At the DFT (LDA) level, V2Mo3 (R-3m) shows a unit cell volume (hexagonal axes) of 210.0 Å³, a number of formula units Z of 3 and a volume per atom of 14.00 Å³. At the PET-OMat-S (machine-learned potential) level, Sn2Si3Ge5 (Cm) shows a unit cell volume of 496.6 Å³ and a number of atoms in the cell of 20. At the r2SCAN+SOC level, TaN (I41md) shows a volume of the conventional unit cell (8 atoms) of 86.09 Å³. According to DFT-r2SCAN, Sc6PSe5 (C2/m) has a volume of the unit cell of 486.0 Å³ and a number of formula units Z of 2. According to MACE-MPA-0 (machine-learned potential), Sc5MnCu4 (P4/mmm) has a cell volume of 173.8 Å³ and a number of atoms in the cell of 10. At the DFT-r2SCAN level, HfIr3B4 (P63/m) shows a cell volume (16 atoms) of 174.4 Å³ and a volume per atom of 10.90 Å³. At the DFT-HSE06 level, ScAg5 (C2/m) shows a unit cell volume of 219.4 Å³ and a number of formula units Z of 2. At the DFT-r2SCAN level, YAH (YAlO3) shows a unit cell volume of 117.5 Å³, a number of atoms in the cell of 10 and a volume per atom of 11.75 Å³. According to PET-OMat-S+D3(BJ) (machine-learned potential), Sb2S3 (C2/m) has a volume of the unit cell of 478.0 Å³, a number of formula units Z of 4 and a volume per atom of 23.90 Å³. According to MACE-MPA-0 (machine-learned potential), BiAlO3 (Cm) has a cell volume V of 125.2 Å³, a number of atoms in the cell of 10 and a volume per atom of 12.52 Å³. According to DFT-r2SCAN, Ca3Mg2Zn9 (Immm) has a conventional cell volume of 537.6 Å³, a number of formula units Z of 2 and a volume per atom of 19.20 Å³. According to DFT-PBEsol, Hf2Ti3NbN6 (P-3m1) has a unit cell volume (12 atoms) of 122.8 Å³. According to DFT-PBEsol, Zr3Co (Cmcm) has a unit-cell volume (16 atoms) of 304.2 Å³ and a volume per atom of 19.01 Å³. According to PBE+D3, LiZn (R-3m) has a cell volume (hexagonal axes, 6 atoms) of 83.47 Å³. At the LAK level, CsCl-type TlBr (Pm-3m) shows a cell volume of 68.36 Å³ and a number of formula units Z of 1. At the DFT-r2SCAN level, V2Pd6Zn (Fmmm) shows a unit-cell volume (36 atoms) of 526.3 Å³. According to DFT-r2SCAN, MgAl (I41/amd) has a unit-cell volume (Z = 4) of 151.2 Å³. According to PET-MAD-S 1.6+D3(BJ) (machine-learned potential), BSiPN4 (R3) has a unit-cell volume (hexagonal axes, 21 atoms) of 244.7 Å³. At the rVV10 level, C6H21AlN3P (Cc) shows a unit cell volume (128 atoms) of 1151 Å³ and a volume per atom of 8.989 Å³. At the DFT-PBEsol level, SrEu2Bi2 (P-3m1) shows a unit cell volume (5 atoms) of 183.1 Å³. At the DFT-PBEsol level, RuSn2 (I4/mcm) shows a unit-cell volume (Z = 4) of 230.7 Å³. At the DFT-r2SCAN level, LiNiZnSb (F-43m) shows a unit cell volume (Z = 4) of 233.1 Å³. At the DFT-r2SCAN level, Hf2VMo2 (R-3m) shows a volume of the conventional unit cell (hexagonal axes) of 260.3 Å³, a number of atoms in the cell of 15 and a volume per atom of 17.35 Å³. At the DFT-r2SCAN level, Mn2FeAl3 (P4/mmm) shows a unit cell volume (Z = 1) of 79.56 Å³ and a volume per atom of 13.26 Å³.